First-principles data

Cu2Y2O5 (No. 33) by DFT-r2SCAN -> phonon contribution to the Helmholtz free energy (T = 50 K) 58 meV atom⁻¹, phonon contribution to the Helmholtz free energy (T = 100 K) 57 meV atom⁻¹, phonon contribution to the Helmholtz free energy (T = 200 K) 47 meV atom⁻¹, phonon contribution to the Helmholtz free energy (T = 298 K) 29 meV atom⁻¹, phonon contribution to the Helmholtz free energy (T = 600 K) -64 meV atom⁻¹, phonon contribution to the Helmholtz free energy (T = 1000 K) -244 meV atom⁻¹
ZrPtBa2O6 (No. 225) by DFT-r2SCAN -> phonon contribution to the Helmholtz free energy (T = 50 K) 58 meV atom⁻¹, phonon contribution to the Helmholtz free energy (T = 100 K) 56 meV atom⁻¹, phonon contribution to the Helmholtz free energy (T = 200 K) 44 meV atom⁻¹, phonon contribution to the Helmholtz free energy (T = 298 K) 25 meV atom⁻¹, phonon contribution to the Helmholtz free energy (T = 600 K) -73 meV atom⁻¹, phonon contribution to the Helmholtz free energy (T = 1000 K) -260 meV atom⁻¹
PtCo5S8 (No. 216) by DFT-r2SCAN -> phonon contribution to the Helmholtz free energy (T = 50 K) 48 meV atom⁻¹, phonon contribution to the Helmholtz free energy (T = 100 K) 46 meV atom⁻¹, phonon contribution to the Helmholtz free energy (T = 200 K) 35 meV atom⁻¹, phonon contribution to the Helmholtz free energy (T = 298 K) 15 meV atom⁻¹, phonon contribution to the Helmholtz free energy (T = 600 K) -87 meV atom⁻¹, phonon contribution to the Helmholtz free energy (T = 1000 K) -280 meV atom⁻¹
HgP2 (No. 33) by DFT-r2SCAN -> phonon contribution to the Helmholtz free energy (T = 50 K) 40 meV atom⁻¹, phonon contribution to the Helmholtz free energy (T = 100 K) 35 meV atom⁻¹, phonon contribution to the Helmholtz free energy (T = 200 K) 14 meV atom⁻¹, phonon contribution to the Helmholtz free energy (T = 298 K) -15 meV atom⁻¹, phonon contribution to the Helmholtz free energy (T = 600 K) -147 meV atom⁻¹, phonon contribution to the Helmholtz free energy (T = 1000 K) -380 meV atom⁻¹